Computed values

Crystal	Space group	Theory	Result
PuCoSrO6	P-31c	r2SCAN+U	Co quadrupolar coupling constant C_Q (absolute value) 16.2 MHz; highest nuclear quadrupole resonance frequency of cobalt 3.47 MHz; main component V_zz of the EFG tensor at O -6.25 ×10²¹ V/m²; η of the EFG at O 0.88; O quadrupolar coupling constant C_Q (absolute value) 3.87 MHz; highest nuclear quadrupole resonance frequency of oxygen 1.04 MHz
C16H12BrNO3	P-1	r2SCAN+rVV10	Br quadrupolar coupling constant C_Q (absolute value) 546 MHz; highest nuclear quadrupole resonance frequency of bromine 274 MHz